Zn4SnO5 (space group Iba2) was studied in r2SCAN+rVV10, where its magnetic moment equals 0.00 μB/formula unit. Within r2SCAN+rVV10, BiGaTiS5 (space group P3) is found to have a magnetic moment of 0.00 μB/formula unit.